Computed values

Calculations on cubic Au2S (gold(I) sulfide) in No. 224 with GW (G0W0@r2SCAN) yield a calculated band gap of 3.32 eV.

Calculations on molybdenum on the zirconium site in ferroelectric orthorhombic zirconia with DFT-HSE06 yield a zero phonon line (electron capture at charge +1) of 2.93 eV, a relaxation energy (electron capture at charge +1) of 1.01 eV, a mean phonon energy (electron capture at charge +1) of 79 meV, a lower bound on the Huang Rhys factor (electron capture at charge +1) of 12.9, a classical barrier to nonradiative capture (electron capture at charge +1) of 0.91 eV and an emission peak if radiative (electron capture at charge +1) of 1.92 eV.